[GGA-PBEsol] RuRhAu2 [I-4m2]: elastic tensor component C13 = 196.9 GPa, elastic tensor component C33 = 326.6 GPa, elastic tensor component C44 = 77.10 GPa, Poisson's ratio (Hill) = 0.366, vL (polycrystal) = 4.502 km/s, speed of sound (shear waves, polycrystal) = 2.069 km/s
[GGA-PBEsol] RuLaAs2 [R-3m]: elastic tensor component C13 = 81.35 GPa, elastic tensor component C33 = 144.5 GPa, elastic tensor component C44 = 63.46 GPa, direction-averaged Drude plasma frequency = 4.026 eV, basal-plane Drude plasma energy ħω_p = 4.237 eV, Drude plasma energy ħω_p along the c axis = 3.567 eV
[HISS] Cs2TeI4 [I4/mmm]: elastic tensor component C13 = 4.16 GPa, elastic tensor component C33 = 11.24 GPa, elastic tensor component C44 = 4.05 GPa, Poisson's ratio (Hill) = 0.248, vL (polycrystal) = 1.730 km/s, speed of sound (shear waves, polycrystal) = 1.001 km/s
[GGA-PBEsol] Sr2AsBr [R-3m]: elastic tensor component C13 = 18.73 GPa, elastic tensor component C33 = 41.56 GPa, elastic tensor component C44 = 18.47 GPa, Poisson's ratio (Hill) = 0.245, vL (polycrystal) = 3.593 km/s, speed of sound (shear waves, polycrystal) = 2.088 km/s